r²SCAN shifted to the HSE06 gap run on CeY₂NpO₈ (space group Pmmm) finished: calculated absorption onset relative to the band gap = 0.00 eV, photon energy hν at the 10 per micron onset of direct absorption = 2.21 eV, absorption coefficient at 589 nm from direct transitions = 0.00 per μm, photovoltaic efficiency limit of a 0.5 μm film from direct optical transitions = 16.1 %
GGA-PBEsol run on β-Lu₂Si₂O₇ finished: incompressibility = 154 GPa
r²SCAN run on La₃CuO₆ (space group Cmc2₁) finished: Nv at room temperature = 2.9e+20 cm⁻³, splitting between the top valence band and the next same-spin band = 0.05 eV, absolute energy difference between the majority- and minority-spin VBMs = 0.34 eV
r²SCAN run on CaPt₂Zn₃ (space group P6/mmm) finished: platinum 5d occupation number per atom = 9.4, platinum 5d band centre (filled states only, Fermi level at zero) = -3.33 eV, zinc 3d occupation number per atom = 10, zinc 3d band centre (filled states only, Fermi level at zero) = -7.60 eV